r2SCAN+U predicts that monoclinic CuVO$_{4}$ (copper vanadium oxide) in P2$_{1}$/m has a net magnetic moment of 0.00 μB/formula unit. MS2 predicts that alpha-MnAs has a net magnetic moment of 3.2 μB/formula unit. PBEsol predicts that hexagonal Fe-Sn compound Fe$_{3}$Sn in P6$_{3}$/mmc has a net magnetic moment of 6.58 μB/formula unit. BLYP gives monoclinic WO$_{2}$ a net magnetic moment of 0.00 μB/formula unit.